Computed values

Task: estimate the DFT-HSE06 result for an interstitial hydrogen atom in Na₂PbI₄ (Cmmm) (remark: further charges may be stable).
Answer: (+/-) level relative to the valence band maximum 1.71 eV and (+/-) level's depth below the conduction band minimum 1.86 eV

Task: estimate the r²SCAN+rVV10 result for LiSc₂NbO₆ (R3) (+4.5% equibiaxial strain in (0001), other strain components zero).
Answer: calculated band-gap energy 4.16 eV